Task: estimate the spin-polarised G0W0 from r²SCAN (with r²SCAN+U's spin-orbit coupling added) result for F$_{4}$NiSn (P$\bar{1}$) (start: r²SCAN).
Answer: fundamental gap from one-shot GW on top of r2SCAN with SOC included 5.86 eV, splitting between majority- and minority-spin CBMs in r²SCAN-based G0W0 with spin-orbit interaction 0.00 eV and E(lowest empty d) − E$_{CBM}$ (G₀W₀/r²SCAN + SOC) 0.21 eV